Computed values

Al₆C₃N₂ (space group No. 166)
functional: r²SCAN+rVV10
unit-cell volume (hexagonal axes, Z = 3): 368.6 Å³
volume per atom: 11.17 Å³

Pb₇S₅SeTe (space group No. 160)
functional: PBE0
cell volume (hexagonal axes): 1178 Å³
number of formula units Z: 3
volume per atom: 28.05 Å³